Computed values

Within r2SCAN meta-GGA, orthorhombic GaPt2Co5 in #38 is found to have a cell volume per atom of 12.5 Å³ per atom. Within r2SCAN meta-GGA, trigonal Sn6AuTi10 in #162 is found to have a Ti–Au nearest-neighbor distance of 2.66 Å, a Ti–Sn nearest-neighbor distance of 2.79 Å and a Ti–Ti nearest-neighbor distance of 2.80 Å.